Computed values

Q: What does MACE-MPA-0 (machine-learned potential) give for In3AlO6 [Cm]?
A: The unit-cell volume is 266.8 Å³ and the number of formula units Z is 2.

Task: estimate the SevenNet-l3i5 (machine-learned potential) result for Ti3NbO8 [P2/m].
Answer: unit-cell volume 133.2 Å³ and number of atoms in the cell 12

Task: estimate the PBEsol result for defect chalcopyrite zinc indium telluride.
Answer: unit-cell volume 458.2 Å³, number of atoms in the cell 14 and volume per atom 32.73 Å³

Q: What does PBEsol give for Ba2SnTiO6 [Fm-3m]?
A: The unit-cell volume (Z = 4) is 532.1 Å³.

Task: estimate the MACE-MPA-0 (machine-learned potential) result for Mn3TeO6 (manganese orthotellurate) [R-3] (remark: not the ground state).
Answer: unit-cell volume (hexagonal axes) 765.2 Å³, number of formula units Z 6 and volume per atom 12.75 Å³

Q: What does r2SCAN give for RhCd2 [P4/mmm]?
A: The unit-cell volume is 62.10 Å³ and the number of formula units Z is 1.

Task: estimate the PBEsol result for CuHg2GaS4 [I-42m].
Answer: unit-cell volume 349.7 Å³ and number of atoms in the cell 16

Q: What does MACE-MPA-0 (machine-learned potential) give for HfTi2P4 [Immm]?
A: The unit-cell volume (14 atoms) is 215.9 Å³.

Q: What does AM05 give for Pd2GeSi [P4/mmm]?
A: The unit-cell volume is 58.37 Å³ and the number of formula units Z is 1.

Task: estimate the r2SCAN result for MgPtPdGe [F-43m].
Answer: unit-cell volume 244.0 Å³ and number of formula units Z 4

Task: estimate the rigid-ion Morse (force field) result for geikielite (magnesium titanate) [R-3].
Answer: unit-cell volume (hexagonal axes) 317.1 Å³, number of atoms in the cell 30 and volume per atom 10.57 Å³

Q: What does r2SCAN give for Ba2Ni3CuSi2 [P3m1]?
A: The unit-cell volume (8 atoms) is 160.6 Å³.

Q: What does PET-OMAD-S (machine-learned potential) give for rock-salt LaN [Fm-3m]?
A: The unit-cell volume (Z = 4) is 147.7 Å³ and the volume per atom is 18.47 Å³.

Task: estimate the BEEF-vdW result for Zn6S5Se [C2/m].
Answer: unit-cell volume (24 atoms) 419.5 Å³

Task: estimate the r2SCAN+rVV10 result for PI3 (phosphorus triiodide) [P63].
Answer: unit-cell volume (8 atoms) 315.6 Å³ and volume per atom 39.45 Å³

Q: What does rVV10+U give for ordered Cd0.5Zn0.5S [P-4m2]?
A: The unit-cell volume is 91.43 Å³ and the number of atoms in the cell is 4.